DFT results

Q: What does PET-OMat-S (machine-learned potential) give for GaTlCs2Se6 (space group Cm)?
A: The lowest optical phonon at the zone centre (negative if imaginary) is 23.17 cm⁻¹.

Task: estimate the hybrid DFT (HSE06) result for Ga2Ni2Sr (space group Fddd).
Answer: formation energy -0.41 eV/atom

Q: What does DFT (r2SCAN) give for Mg3HfZn4 (space group I4/mmm)?
A: The permittivity at 633 nm (ε1) is -6.7 and the permittivity at 633 nm (ε2) is 24.

Task: estimate the r²SCAN and r²SCAN+rVV10 result for Rb2Se3 (space group Cmc21) (remark: signs depend on the cell's orientation).
Answer: Pockels coefficient (r33) 33.3 pm/V, Pockels coefficient (r51) 26.6 pm/V, Pockels coefficient (r13) 21.6 pm/V, Pockels coefficient (r42) 2.46 pm/V and Pockels coefficient (r23) 2.33 pm/V

Q: What does DFT (r2SCAN) give for AuPdTi2 (space group P4/mmm)?
A: The quadrupole coupling size (Pd) is 37.3 MHz and the highest NQR line (Pd) is 11.2 MHz.

Task: estimate the DFT (r2SCAN) result for CoFeYGe2 (space group I-4m2).
Answer: volume 16.4 Å³/atom

Q: What does r²SCAN+U give for NpRbCsBr6 (space group P-31c)?
A: The quadrupole coupling size (Rb) is 8.31 MHz, the highest NQR line (Rb) is 4.15 MHz, the field gradient Vzz (Br) is 12.1 ×10²¹ V/m², the field gradient's asymmetry (Br) is 0.30, the quadrupole coupling size (Br) is 90.7 MHz and the highest NQR line (Br) is 46.0 MHz.

Task: estimate the r²SCAN+rVV10 result for C12H10Cl2Cu2N2 (space group P21/c).
Answer: hole density of states mass 7.1 m_e, effective density of valence states at 300 K 4.7e+20 per cm³ and distance to the next valence band 0.00 eV

Task: estimate the DFT (r2SCAN) result for SrAg(SeO3)2 (space group C2/c).
Answer: magnetic moment 0.00 μB/atom

Task: estimate the DFT (r2SCAN) result for the (001) surface of Au2YSi2 (space group I4/mmm) (terminated by half a plane of Au over Si).
Answer: work function 4.36 eV

Q: What does DFT (r2SCAN) give for Pt3Pd4Hf (space group Immm)?
A: The elastic constant (C11) is 284 GPa, the elastic constant (C12) is 170 GPa, the elastic constant (C13) is 178 GPa, the elastic constant (C22) is 282 GPa, the elastic constant (C23) is 175 GPa and the elastic constant (C33) is 275 GPa.

Task: estimate the PET-MAD-S 1.6 (machine-learned potential) result for Al3PAsSb (space group P3m1).
Answer: bulk modulus 65 GPa

Q: What does DFT (r2SCAN) give for amorphous Si71Mg24Ba5 oxynitride with 66% N (remark: a learned potential made the glass)?
A: The static dielectric constant is 9.13.

Task: estimate the r²SCAN+U result for KLi6WO6 (space group R-3m).
Answer: effective density of valence states at 300 K 1.6e+21 per cm³, distance to the next valence band of its spin 2.27 eV and distance to the valence top of the other spin 2.28 eV

Q: What does DFT-PBEsol give for CuGeP2 (space group I-42d) (+1% biaxial strain in the (001) plane) (remark: without LO-TO splitting)?
A: The highest zone-center phonon is 355 cm-1.

Task: estimate the DFT (r2SCAN) result for BiSn2Pt9 (space group P4/mmm).
Answer: interband ε2 (0.5 eV) 24, interband ε2 (0.75 eV) 25, interband ε2 (1 eV) 18, interband ε2 (1.25 eV) 15, interband ε2 (1.5 eV) 24 and interband ε2 (2 eV) 44

Task: estimate the r²SCAN with HSE06 band edges result for a hydrogen interstitial (H_i) in PdZnSr3O6 (space group R-3c).
Answer: zero phonon line (hole capture at charge 0) 2.47 eV, relaxation energy (hole capture at charge 0) 1.10 eV, mean phonon energy (hole capture at charge 0) 53 meV, lower bound on the Huang Rhys factor (hole capture at charge 0) 20.6, classical barrier to nonradiative capture (hole capture at charge 0) 0.43 eV and emission peak if radiative (hole capture at charge 0) 1.37 eV

Task: estimate the r²SCAN+rVV10 result for BiLa3As (space group Pnma).
Answer: magnetic moment 0.19 μB/atom

Q: What does DFT-PBEsol give for Al3In5O12 (space group Imm2)?
A: The electron effective mass is 0.21 m_e.

Q: What does DFT (r2SCAN) give for MgZn2F6 (space group P-31m) (at 300 K)?
A: The median free path (heat carriers) is 21 nm, the median speed (heat carriers) is 2.8 km/s and the median lifetime (heat carriers) is 5.9 ps.

Task: estimate the DFT (r2SCAN) result for Ru4NbHf5 (space group P4/mmm).
Answer: interband ε2 (0.5 eV) 52, interband ε2 (0.75 eV) 40, interband ε2 (1 eV) 32, interband ε2 (1.25 eV) 28, interband ε2 (1.5 eV) 25 and interband ε2 (2 eV) 24

Task: estimate the r²SCAN+rVV10 with HSE06 band edges result for P63/mmc Mo2GaC(0001) on I-42d ZnGeAs2(110) (remark: this method failed a lab check: a barrier's change between two metals on one substrate).
Answer: electron barrier 0.407 eV and hole barrier 0.614 eV

Task: estimate the DFT (r2SCAN) result for Pt6PdV (space group P4/mmm).
Answer: formation energy -0.32 eV/atom

Q: What does DFT (r2SCAN) give for Ga5Y3SiO14 (space group P3)?
A: The strongest infrared line is 883 cm-1, the strongest infrared line's intensity is 1326 km/mol, the total infrared intensity is 16102 km/mol and the highest polar longitudinal frequency is 969 cm-1.

Q: What does DFT (r2SCAN) give for K5H4Cl (space group R-3m)?
A: The field gradient Vzz (Cl) is 1.66 ×10²¹ V/m², the field gradient's asymmetry (Cl) is 0.00, the quadrupole coupling size (Cl) is 3.29 MHz and the highest NQR line (Cl) is 1.64 MHz.

Task: estimate the DFT (r2SCAN) result for InZn2Rh5La2 (space group P4/mbm).
Answer: absorption of a small sphere in water (400 to 700 nm) 16 μm²/μm³ and absorption of a small sphere in water (700 to 1350 nm) 5.6 μm²/μm³

Task: estimate the DFT (r2SCAN) result for PtPd2MgB (space group P4/mmm).
Answer: interband ε2 (0.5 eV) 29, interband ε2 (0.75 eV) 18, interband ε2 (1 eV) 15, interband ε2 (1.25 eV) 14, interband ε2 (1.5 eV) 22 and interband ε2 (2 eV) 30

Q: What does optB86b-vdW give for HgGaAlTe3Se (space group P1) (remark: doubtful: it includes the strain energy of another functional's geometry)?
A: The formation energy is -0.36 eV/atom.

Q: What does DFT (r2SCAN) give for K3Rb2CsTeS2Se3 (space group P1)?
A: The hole mass (harmonic mean over directions) is 2.511 m_e, the highest zone-centre vibration of the computed cell is 363.3 cm⁻¹ and the energy of mixing from Rb3K3TeS2Se3 and Cs3K3TeS2Se3 in the R3 structure is 1.757 meV/atom.

Q: What does r²SCAN + spin-orbit coupling give for electrons in Ge2SeS (space group R3m) (remark: The undoped crystal's own electrons and holes change the coefficient by 10 μV/K or more up to 10¹⁹ per cm³ at 600 K and up to 10¹⁹ at 900 K, and the second set's often at heavier doping and lower temperature too. Those values hang on the gap, and on giving electrons and holes the same relaxation time. r2SCAN usually makes a gap too narrow. HSE06 gives these bands a gap of 0.64 eV)?
A: The Seebeck coefficient at 900 K (doping 1e+18 per cm³) is -90 μV/K, the Seebeck coefficient at 900 K (doping 1e+19 per cm³) is -197 μV/K, the Seebeck coefficient at 900 K (doping 1e+20 per cm³) is -266 μV/K and the Seebeck coefficient at 900 K (doping 1e+21 per cm³) is -109 μV/K.

Q: What does DFT (r2SCAN) give for the (11-1) surface of La3B2N3 (space group P2/m)?
A: The surface energy is 0.89 J/m2.

Q: What does DFT (r2SCAN) give for BaLaAlTiO6 (space group F-43m)?
A: The formation energy is -3.46 eV/atom.